Calculated properties

Q: What does GGA-PBEsol give for Pb9Cd3SeS5Te6 [Cm]?
A: The cell volume V is 1346 Å³ and the number of atoms in the cell is 48.